Simulation summary

* ordered TiW0.5Mo0.5SSe3 [Pmm2, orthorhombic]: r²SCAN+D3(BJ) largest W–ligand distance in the first coordination shell 2.531 angstrom